LuCu2O4 (I4_1/a), -1% [001] uniaxial strain / PBEsol+DMFT / Sommerfeld coefficient γ 21.707 mJ/(mol K²)
MoAl5 (P6_322) / PBEsol / entropy S at T = 298.15 K 138.06 J/(mol K)
Ba2LuFeO6 (Fm-3m) / r2SCAN+U / S_vib at 50 K 16 J/(mol K) / S_vib at 100 K 62 J/(mol K) / S_vib at 200 K 156 J/(mol K) / S_vib at 298 K 232 J/(mol K) / S_vib at 600 K 389 J/(mol K) / S_vib at 1000 K 512 J/(mol K)
RhCuAuZn (Pmmm) / r2SCAN / energy above the convex hull 37 meV/atom / cohesive energy E_c 3.77 eV per atom / density of states at the Fermi level 0.55 per eV per atom / bare Sommerfeld coefficient 5.16 mJ/(mol K²) / calculated density 12.76 g/cm³ / formation energy with SOC -0.218 eV per atom